Simulation summary

With r²SCAN+rVV10 with HSE06 band edges, we obtain for the RbLaO2(10-14)/BaCl2(001) interface a barrier height for holes going from RbLaO2 to BaCl2 of 1.52 eV and a barrier height for electrons going from BaCl2 to RbLaO2 of 0.0185 eV.
Calculations on the PbO(100)/SrMg2Sb2(0001) interface with r²SCAN+rVV10 with HSE06 band edges yield a barrier height for holes going from PbO to SrMg2Sb2 of -1.67 eV and a barrier height for electrons going from SrMg2Sb2 to PbO of -0.0654 eV.
Calculations on the ZnGeAs2(110)/AlGaAs2(112) [zincblende (110)] interface, coincidence cell 2 with r²SCAN+rVV10 with dielectric-dependent hybrid r²SCAN band edges (remark: not checked against measurements) yield a barrier height for holes going from ZnGeAs2 to AlGaAs2 of 0.43 eV and a barrier height for electrons going from AlGaAs2 to ZnGeAs2 of -0.44 eV.
With r²SCAN+rVV10 with HSE06 band edges, we obtain for the MgWO4(110)/cubic HfO2(110) interface a barrier height for holes going from MgWO4 to HfO2 of -0.91 eV and a barrier height for electrons going from HfO2 to MgWO4 of -1.53 eV.
Calculations on F-43m CdSe(110) on I-42d CuInTe2(110) with r²SCAN+rVV10 with HSE06 band edges yield a barrier height for holes going from CdSe to CuInTe2 of -1.01 eV and a barrier height for electrons going from CuInTe2 to CdSe of -0.455 eV.
Calculations on the As2Te3(100)/AuBr(001) interface with r²SCAN+rVV10 with HSE06 band edges yield a barrier height for holes going from As2Te3 to AuBr of 0.98 eV and a barrier height for electrons going from AuBr to As2Te3 of -0.86 eV.
With r²SCAN+rVV10 with dielectric-dependent hybrid r²SCAN band edges, we obtain for the cubic CuI(110)/CdSnP2(110) interface (remark: not checked against measurements) a barrier height for holes going from CuI to CdSnP2 of -0.06 eV and a barrier height for electrons going from CdSnP2 to CuI of 1.59 eV.
Calculations on the MgGeN2(100)/MgAl2C2(10-11) interface with r²SCAN+rVV10 with HSE06 band edges yield a barrier height for holes going from MgGeN2 to MgAl2C2 of -1.10 eV and a barrier height for electrons going from MgAl2C2 to MgGeN2 of 0.54 eV.